Calculated properties

orthorhombic CsFeMoO5 (Pnma)
functional: r2SCANh
computed electronic band gap: 3.66 eV

hexagonal Co4PdCu (P-6), +1.6% axial strain in the [11-20] direction
functional: r2SCAN meta-GGA
computed electronic band gap: 0.00 eV

monoclinic As2TeSe2 (P21/c)
functional: HSE06 hybrid DFT
computed electronic band gap: 1.64 eV
lab value: As2TeSe2 (amorphous): optical gap = 1.01 eV (optical absorption edge)

Cs3Tm(PO4)2 (P-3m1)
functional: HSE06 hybrid DFT
remark: 4f levels left out
computed electronic band gap: 6.69 eV

NaScRuH6 (F-43m)
functional: r2SCAN meta-GGA
computed electronic band gap: 2.84 eV

orthorhombic Cs2MgSe2 (Ibam)
functional: HSE06 hybrid DFT
computed electronic band gap: 3.32 eV

monoclinic C19H16BrP (P21)
functional: HSE06 hybrid DFT
computed electronic band gap: 3.37 eV

tetragonal CaHgF4 (P4/mmm), superlattice period 1 + 1
functional: HSE06 hybrid DFT
computed electronic band gap: 4.22 eV

orthorhombic Ba4AuAsO (Cmcm)
functional: HSE06 hybrid DFT
computed electronic band gap: 0.00 eV

rhombohedral LiYTeSe (R3m)
functional: HSE06 hybrid DFT
computed electronic band gap: 1.76 eV

monoclinic MgPu2O8 (C2/m)
functional: r2SCAN meta-GGA
computed electronic band gap: 1.77 eV

monoclinic KCd2AlF8 (P2/m)
functional: HSE06 hybrid DFT
computed electronic band gap: 5.70 eV

tetragonal FrCuBr2 (P42/m)
functional: HSE06 hybrid DFT
computed electronic band gap: 3.31 eV

triclinic Fe3As2O8 (P-1)
functional: HISS
computed electronic band gap: 3.72 eV

monoclinic LaSbO (P21/m)
functional: HSE06 hybrid DFT
computed electronic band gap: 0.00 eV

hexagonal Al2C (10-10) (P63/mmc), 13.5 Å thick layer
functional: r2SCAN meta-GGA
computed electronic band gap: 0.00 eV